Formula; Space group; System; Theory; Remark; Result
K2AgPbBr6; P21/c, no. 14; -; r2SCAN+rVV10; -; "EFG tensor eigenvalue Vzz for K -0.60 ×10²¹ V/m²; asymmetry parameter of the electric field gradient at K 0.06; unsigned quadrupole coupling constant (QCC) of K 0.870 MHz; highest K NQR frequency 0.435 MHz; EFG tensor eigenvalue Vzz for Ag -0.54 ×10²¹ V/m²; asymmetry parameter of the electric field gradient at Ag 0.87"
Ba2MgS2I2; I4/mmm; (100) surface, 5.0 Å film; r2SCAN+rVV10+SOC; doubtful: it includes the strain energy of another functional's geometry; surface energy γ 0.47 J/m²
K2Tl2CdF6; C2/m, no. 12; -; r2SCAN meta-GGA; -; "avg. Bader vol. (K) 19.1 Å³; avg. Bader vol. (Tl) 29.9 Å³; avg. Bader vol. (Cd) 14.5 Å³; avg. Bader vol. (F) 16.4 Å³"
rock-salt MgS; Fm-3m, no. 225; N_S; r2SCAN with HSE06 band edges; -; FWHM at 300 K of the luminescence from electron capture by a centre of charge 0 0.60 eV
Bi2(SO4)(TeO3)2; C2/c, no. 15; (100) slab, outermost layer O, subsurface O and Bi, from the bulk band edges; r2SCAN meta-GGA; -; valence band maximum below the vacuum level 7.14 eV
CaTi3N4; R-3m, no. 166; -; a learned potential; -; energy difference E(lowest other structure found) − E(crystal) with both relaxed by an ML potential instead of DFT 29 meV per atom
Hf3IrCu2Al3; P-62m, no. 189; -; r2SCAN meta-GGA; -; "mean Bader effective charge QB of Hf 1.55 e; mean Bader effective charge QB of Ir -4.24 e; mean Bader effective charge QB of Cu -2.38 e; mean Bader effective charge QB of Al 1.45 e"
MgAs4; P21/c, no. 14; -; r2SCAN meta-GGA; -; "B/G 1.62; vl 4.46 km s⁻¹; transverse elastic wave velocity vt 2.60 km s⁻¹; mean sound speed 2.88 km s⁻¹; Debye temperature 300 K; minimum lattice thermal conductivity κ_min 0.66 W/mK"